Computed values

At the r2SCAN meta-GGA level, intermetallic Ca3HfRh4 (#123) shows a cell volume V (Z = 1) of 151.4 Å³.
At the r2SCAN meta-GGA level, lanthanum nickel zinc silicide (La2Ni3ZnSi4) (#115) shows a unit cell volume of 165.4 Å³ and a number of atoms in the cell of 10.
According to r2SCAN+rVV10, Cu2Ge3Te4 (#12) has a unit cell volume of 434.0 Å³ and a number of atoms in the cell of 18.
According to r2SCAN meta-GGA, γ-tristrontium tungstate has a volume of the conventional unit cell (120 atoms) of 1720 Å³.